First-principles data

BaIrCu2 (space group R3m) | r2SCAN | free-carrier plasma frequency: 3.97 eV | vF,rms: 5.59 ×10⁵ m/s | resistivity–mean free path product (ρλ): 18.0 ×10⁻¹⁶ Ω m² | smallest intraband plasma frequency: 2.13 eV | maximum Drude plasma frequency: 4.62 eV | electrical resistivity times electron mean free path (ρ·λ) for transport along the best axis: 13.1 ×10⁻¹⁶ Ω m²
CaBiS2Cl (space group C2/m) | r2SCAN shifted to the HSE06 gap + spin-orbit coupling | long-wavelength limit of the optical refractive index n∞: 2.48 | high-frequency dielectric constant ε∞: 6.17 | n at 589 nm: 2.73 | long-wavelength birefringence: 0.356 | Δn at 589 nm: 0.556 | lowest photon energy with direct absorption coefficient α_dir ≥ 1 μm⁻¹: 2.62 eV
triclinic Fe23O25 (space group P-1) | r2SCAN+U | formation energy: -1.46 eV/atom
tetragonal ScZrAu4 (space group P4/mmm) | r2SCAN | DOS at EF: 0.31 per eV per atom
Cu3ZnV4O14 (space group P1) | HSE06 | max abs(m) in Cu atomic spheres: 0.76 Bohr magnetons
CsAgAsCl6 (space group C2), +1% uniaxial strain along [001] | PET-OMAD-S (machine-learned potential) | lowest zone-center optical phonon frequency (negative if imaginary): 29.56 cm-1
tetragonal ScMg4Ag5 (space group P4/mmm) | r2SCAN | 3d-projected electron count per Sc site in the occupied bands: 1.9 | mean energy of the filled scandium 3d states measured from the Fermi level: -1.73 eV | 4d-projected electron count per Ag site in the occupied bands: 9.9 | mean energy of the filled silver 4d states measured from the Fermi level: -5.34 eV
trigonal MnRhIrO6 (space group P-31c) | r2SCAN+U | DOS at EF: 0.34 per eV per atom
PbSi (space group F-43m) | r2SCAN | total magnetic moment per atom: 0.00 μB/atom
tetragonal Ag2Au6Zn (space group P42/mnm) | r2SCAN | free-carrier plasma frequency: 7.22 eV | vF,rms: 11.2 ×10⁵ m/s | resistivity–mean free path product (ρλ): 11.0 ×10⁻¹⁶ Ω m² | smallest intraband plasma frequency: 6.93 eV | maximum Drude plasma frequency: 7.76 eV | electrical resistivity times electron mean free path (ρ·λ) for transport along the best axis: 9.62 ×10⁻¹⁶ Ω m²
amorphous Sb0.38Te0.37Ge0.25 | r2SCAN+rVV10 (remark: a learned potential made the glass) | gravimetric density: 5.796 g/cm³ | Young's modulus: 28.9 GPa | mean number of nearest neighbours: 3.00 | mean bond length: 2.773 angstrom | energy of formation from the elements: 0.0738 eV/atom
monoclinic Bi(HSeO3)(SeO3) (space group Cc), Cl atom occupying an O lattice site, site 4a: 0.24 0.23 0.13 | DD-RSH-CAM | donor level (+1/0) above Ev: 3.16 eV | donor level (+1/0) below Ec: 3.02 eV | acceptor level (0/-1) above Ev: 3.48 eV | acceptor level (0/-1) below Ec: 2.70 eV
monoclinic RbBe2P3O10 (space group C2/c), holes | r2SCAN + spin-orbit coupling (remark: The holes are so heavy that they may hop rather than move in bands, which the calculation assumes) | thermopower at room temperature for a doping level of 1e+18 cm⁻³: 789 uV/K | thermopower at room temperature for a doping level of 1e+19 cm⁻³: 590 uV/K | thermopower at room temperature for a doping level of 1e+20 cm⁻³: 392 uV/K | thermopower at room temperature for a doping level of 1e+21 cm⁻³: 190 uV/K
rhombohedral Ca3IrO6 (space group R-3) | an independent-particle absorption spectrum (r2SCAN, shifted to HSE06's gap) | calculated optical absorption edge minus bandgap: 0.06 eV | Δn at 589 nm: 0.155 | n at 589 nm: 2.51
tetragonal V4FeRu5 (space group P4/mmm) | r2SCAN | volume-specific absorption cross-section σ_abs/V of a small sphere in H₂O (400–700 nm): 6.6 μm²/μm³ | volume-specific absorption cross-section σ_abs/V of a small sphere in H₂O (700–1350 nm): 3.6 μm²/μm³
monoclinic BaSeF (space group C2/m) | r2SCAN+rVV10 | electron effective mass mn* (density of states): 3.5 m₀ | electron effective density of states (Nc) at room temperature: 1.6e+20 per cm³ | energy separation between the two lowest conduction bands: 1.98 eV | hole eff. mass: 2.6 m₀ | valence band DOS mass: 6.7 m₀ | effective density of states for holes at room temperature: 4.4e+20 per cm³